Calculated properties

1. AgInSb (Ima2, no. 46): DFT-PBEsol cell volume (Z = 4) 272.7 Å³
2. LiCaZrAu (F$\bar{4}$3m, no. 216): PET-OMAD-S+D3(BJ) (machine-learned potential) cell volume 311.5 Å³, number of formula units Z 4, volume per atom 19.47 Å³
3. Ba$_3$Si$_4$P$_6$ (P2$_1$/m, no. 11): DFT-r2SCAN cell volume 633.4 Å³, number of atoms in the cell 26, volume per atom 24.36 Å³
4. NiAs-type PtSn (P6$_3$/mmc, no. 194): HSEsol cell volume (4 atoms) 78.64 Å³
5. TiNbB4 (P6/mmm): DFT-r2SCAN cell volume (18 atoms) 160.0 Å³
6. TaHf$_2$Cr$_4$Mo (Pmmm, no. 47): DFT-HSE06 cell volume (8 atoms) 121.1 Å³
7. lanthanum oxytelluride (La$_2$O$_2$Te) (I4/mmm, no. 139): r²SCAN+rVV10 cell volume (10 atoms) 221.2 Å³
8. germanium (Ge) (P2$_1$/m, no. 11): GFN1-xTB (tight binding) cell volume (10 atoms) 250.1 Å³
9. Ru$_2$SiGe (P2$_1$, no. 4): DFT-r2SCAN cell volume 109.3 Å³, number of formula units Z 2, volume per atom 13.67 Å³
10. WCoGe (P3112): MACE-MPA-0 (machine-learned potential) cell volume 120.4 Å³, number of atoms in the cell 9
11. Al3PO7 (R3m): DFT-HSE06 cell volume (hexagonal axes) 333.7 Å³, number of formula units Z 3
12. Tl2SeBr4 (I4/mmm): HSEsol cell volume (14 atoms) 475.4 Å³
13. TaWS$_4$ (P2/m, no. 10): rev-vdW-DF2 cell volume (6 atoms) 110.0 Å³
14. CsLiCdTeSe (C222$_1$, no. 20): PET-OMat-S (machine-learned potential) cell volume 654.2 Å³, number of atoms in the cell 20
15. MoCrN (P4/nmm, no. 129): MACE-MPA-0 (machine-learned potential) cell volume 65.03 Å³, number of atoms in the cell 6
16. Ca$_3$YLu$_2$Co$_6$ (Cmmm, no. 65): DFT-PBEsol cell volume 421.0 Å³, number of atoms in the cell 24
17. LaAu (Cmcm): r²SCAN+rVV10 cell volume 217.8 Å³, number of atoms in the cell 8
18. PbLuCuSe$_2$S (Cmcm, no. 63): DFT-r2SCAN cell volume (Z = 4) 538.6 Å³
19. Cd8Hg2TeS3Se6 (Pm): DFT-PBEsol cell volume 557.4 Å³, number of formula units Z 1
20. Ba$_4$Te$_3$O (Pm$\bar{3}$m, no. 221): DFT-r2SCAN cell volume 319.1 Å³, number of atoms in the cell 8, volume per atom 39.89 Å³
21. Si2S5 (P2/c): r²SCAN+rVV10 cell volume 343.4 Å³, number of atoms in the cell 14
22. Al$_4$SbP$_3$ (P$\bar{4}$3m, no. 215): DFT (LDA) cell volume 175.1 Å³, number of formula units Z 1, volume per atom 21.89 Å³
23. MgSc2MnO6 (R-3): DFT-r2SCAN cell volume (hexagonal axes) 315.9 Å³, number of formula units Z 3
24. SnTaVS6 (P312): rev-vdW-DF2 cell volume 183.8 Å³, number of atoms in the cell 9
25. Ga7P4As3 (R3): DFT-PBEsol cell volume (hexagonal axes) 887.9 Å³, number of atoms in the cell 42
26. Cu$_3$W$_{13}$ (Amm2, no. 38): DFT-r2SCAN cell volume 489.2 Å³, number of formula units Z 2
27. Hf$_3$Zr$_2$N$_5$ (I4/mmm, no. 139): DFT-PBEsol cell volume 230.3 Å³, number of formula units Z 2
28. Cd$_2$SnGeP$_3$As (P1, no. 1): GAM cell volume 206.2 Å³, number of formula units Z 1
29. pyrochlore gadolinium stannate: DFT-r2SCAN cell volume 1150 Å³, number of formula units Z 8, volume per atom 13.07 Å³
30. PbSiOSe$_2$ (P2$_1$2$_1$2$_1$, no. 19): r²SCANh cell volume (Z = 4) 499.9 Å³, volume per atom 24.99 Å³
31. iodine trifluoride (IF$_3$) (Cmc2$_1$, no. 36): rVV10 (remark: doubtful: the cell's symmetry or starting geometry may have kept it from a lower structure) cell volume 276.7 Å³, number of formula units Z 4
32. BaNb$_3$O$_6$ (P$\bar{6}$2m, no. 189): r²SCAN+rVV10 cell volume (Z = 1) 148.7 Å³